{"compound": "NH4La(C2O4)(SO4)·H2O", "space_group": "No. 14", "method": "r²SCAN+rVV10", "electron band mass [m₀]": 5.60}